Computed values

Compound, Space group, Case, Method, "Work of adhesion to Au(111) by a learned potential, on a structure that it relaxed and DFT didn't [J/m²]", "Wetting ratio with Au(111) by a learned potential, on a structure that it relaxed and DFT didn't", "Energy of the interface with Au(111) by a learned potential, on a structure that it relaxed and DFT didn't [J/m²]"
Mg2ZnO3, "P-3m1, #164", partner: Au(111), "a learned potential, on a structure that it relaxed and DFT didn't", 0.59, 0.21, 1.89